Be₄TeO₃ (space group P4̄3m, no. 215) by RPA@r2SCAN (remark: doubtful: the cell and its end members may not have kept one structure) => energy of mixing from BeTe and BeO in the F-43m structure 795.4 meV/atom